When Hg2 S3 Zn1 (Cmc21) is calculated with r²SCAN, the electron effective mass for density of states calculations is 0.087 m0, the conduction-band effective DOS at 300 K is 6.4e+17 cm^-3, the energy separation between the two lowest conduction bands is 1.30 eV, the effective hole mass is 0.89 m0, the m*_DOS,h is 1.2 m0 and the effective valence band density of states (300 K) is 3.1e+19 cm^-3.